Simulation summary

Task: estimate the r²SCAN+U result for ZnCoO2 in R-3m.
Answer: average volume per atom 9.7 Å3/atom